DFT (r2SCAN) gives SrAg₂O₄ (I4₁/a, #88) (evaluated at temperature T = 600 K) a lattice thermal conductivity (κl) along [100] of 6.1 W m-1 K-1, a b-axis lattice thermal conductivity of 6.1 W m-1 K-1 and a LTC along the c-axis of 7.6 W m-1 K-1.